Computed values

CSi$_4$ in No. 12; PBE; conventional cell volume (Z = 4): 285.5 Å³
AgMnTiS4 in Imma; PBEsol; conventional cell volume (Z = 4): 511.1 Å³
ZrVAg2Ga4 in P4mm; MACE-MPA-0 (machine-learned potential); conventional cell volume (8 atoms): 138.0 Å³
Na$_5$H$_3$O in No. 8; rev-vdW-DF2; conventional cell volume: 304.2 Å³; number of formula units Z: 2; volume per atom: 16.90 Å³